- barium cerium oxide (Ba₂CeO₄) (Pbam, orthorhombic): r2SCAN meta-GGA shear modulus 38 GPa, Young's modulus 100 GPa
- NiSrBN (P4/nmm, tetragonal): r2SCAN meta-GGA shear modulus 62.9 GPa, Young's modulus 160 GPa, Poisson ratio 0.27, density 5.40 g/cm³, hydrostatic bulk modulus 114 GPa, universal anisotropy index 0.35